First-principles data

hybrid DFT (HSE06) run on ilmenite-type NiTiO3, Ti 2p3/2 core-level photoemission finished: BE relative to the VBM = 455.08 eV
r2SCAN+rVV10 run on Rb2CdI2Cl2 (space group I4/mmm) finished: m_e* (DOS) = 0.46 mₑ, N_C (300 K) = 7.9e+18 per cm³, energy separation to the next conduction band = 2.49 eV, m_h* = 3.1 mₑ, hole density-of-states effective mass = 10 mₑ, hole effective density of states (Nv) at room temperature = 8.1e+20 per cm³
HSEsol run on Ge2Bi2Te5 (space group R3m) finished: calculated band gap = 0.43 eV
DFT (r2SCAN) run on rubidium americium oxide (RbAmO2) (space group R-3m) finished: E_VBM − E_VBM(opposite spin) = 3.18 eV, absolute difference between majority- and minority-spin CBM energies = 1.15 eV
r2SCAN+rVV10 run on C24H32N10NiO10 (space group P-1) finished: distance between the nearest oxygen and hydrogen atoms = 0.98 angstrom, distance between the nearest nitrogen and hydrogen atoms = 1.04 angstrom, distance between the nearest carbon and hydrogen atoms = 1.07 angstrom, distance between the nearest carbon and oxygen atoms = 1.26 angstrom, distance between the nearest carbon and nitrogen atoms = 1.33 angstrom, d_NN(C–C) = 1.37 angstrom
DFT (r2SCAN) run on BiTaO4 (space group Pnna) finished: ΔE_f = -2.43 eV per atom
DFT (r2SCAN) run on ScAlCO (space group R-3m) finished: calculated band gap = 0.62 eV
DFT (r2SCAN) run on Sc-Rh-Sn compound ScRh2Sn2 (space group Pmmn) finished: magnetic moment per atom = 0.00 μ_B/atom
r2SCAN+U run on silver nickel chloride (Ag2Ni3Cl8) (space group C2/m) finished: electron effective mass = 4.40 mₑ
DD-r2SCANH with spin-orbit coupling run on Ba3(PSe4)(PO4) (space group P-1) finished: excess of the smallest direct bandgap over the fundamental bandgap at the DD-r2SCANH level = 0.00 eV
DFT (r2SCAN) run on perovskite CaRhO3 finished: Fermi-level DOS projected onto Ca 3d orbitals (per eV per Ca atom) = 0.030, Fermi-level DOS projected onto Rh 4d orbitals (per eV per Rh atom) = 0.90, Fermi-level DOS projected onto O 2p orbitals (per eV per O atom) = 0.25
r2SCAN+rVV10 run on potassium magnesium arsenide (KMgAs) (space group P4/nmm) finished: distance to the convex hull = 0.0 meV atom⁻¹, cohesive energy of the solid = 2.79 eV per atom, density = 2.91 g/cm³
HSE06+BSE run on Be2BO3H (space group R-3c), +1.5% biaxial strain in the (0001) plane finished: binding energy of the lowest zero-momentum exciton = 1.396 eV, energy of the lowest optically active exciton = 6.313 eV, refractive index n at 589 nm with electron-hole interaction = 1.668
hybrid DFT (HSE06) run on beryllium tin phosphide (BeSnP2) (space group I-42d), Cr-for-Sn substitution finished: charge-state transition level (1−/0) referenced to the VBM = 0.63 eV, charge-state transition level (1−/0) under the CBM = 1.02 eV, charge-state transition level (2−/1−) referenced to the VBM = 1.54 eV, charge-state transition level (2−/1−) under the CBM = 0.10 eV
hybrid DFT (HSE06) run on CaMgGe (space group Pnma), B on Ge's site finished: charge-state transition level (1−/0) referenced to the VBM = 0.00 eV, charge-state transition level (1−/0) under the CBM = 0.29 eV
r2SCAN+rVV10 run on bcc Na(100) on a rhombohedral KPrTe2(10-14) substrate (remark: this method failed a lab check: work of separation) finished: interface separation energy = 0.34 J/m^2
r2SCAN+rVV10 run on strontium tin sulfide (Sr2SnS4) (space group Ama2), small electron polaron finished: self-trapping energy = 0.57 eV, level depth from the CBM (E_CBM − E) = 1.52 eV, lattice deformation energy = 0.95 eV, hopping activation energy E_a = 0.25 eV
DFT (r2SCAN) run on ZrNi12In3 (space group P4/mmm) finished: 4d-projected electron count per Zr site in the occupied bands = 3.3, Zr 4d-band center vs. E_F (occupied states) = -2.98 eV, 3d-projected electron count per Ni site in the occupied bands = 8.9, Ni 3d-band center vs. E_F (occupied states) = -1.77 eV, 5s-projected electron count per In site in the occupied bands = 1.3, In 5s-band center vs. E_F (occupied states) = -6.64 eV
GFN1-xTB (tight binding) run on indium nitride (InN) (space group F-43m), +1.6% biaxial strain in the (001) plane, other dimensions held finished: elastic strain energy = 4.216 meV atom⁻¹, average in-plane stress (σ_xx + σ_yy)/2 (tensile > 0) = 2.542 GPa
DFT (r2SCAN) run on MgRuGe (space group Pnma) finished: bare Drude plasma energy = 2.83 eV, minimum unscreened plasma energy over polarizations = 2.70 eV, ħω of the lowest plasmon = 18.60 eV, negative of the ratio of the real to the imaginary part of the permittivity at 633 nm = 0.11, solar absorptance at zero transmittance = 46 %, light transmittance τ_v of a 10 nm layer = 30 %
DFT (PBEsol) run on BaSrOsRhO6 (space group R3) finished: electronic DOS in a window of about ±0.4 eV centered on the Fermi energy = 0.406 states/eV per atom, near-E_F spin polarization = 24.16 %, largest local spin magnetic moment μ_spin = 1.545 μ_B, formation energy referenced to the R-3 phases of Sr2OsRhO6 and Ba2OsRhO6 = 8.856 meV atom⁻¹
DFT (r2SCAN) run on strontium iridium silicide (Sr3Ir4Si4) (space group I-43m) finished: imaginary part of the interband dielectric function at 0.5 eV = 87, imaginary part of the interband dielectric function at 0.75 eV = 30, imaginary part of the interband dielectric function at 1 eV = 18, imaginary part of the interband dielectric function at 1.25 eV = 24, imaginary part of the interband dielectric function at 1.5 eV = 17, imaginary part of the interband dielectric function at 2 eV = 10
r2SCAN+rVV10 run on BaYAgSeS2 (space group Cmcm) finished: m_e*[100] = 0.44 mₑ, electron mass parallel to the c-axis = 1.2 mₑ, electron effective mass along b = 1.4 mₑ
DFT (r2SCAN) run on Y2ScGaN4 (space group Pmmm) finished: V/N = 12.8 Å³ per atom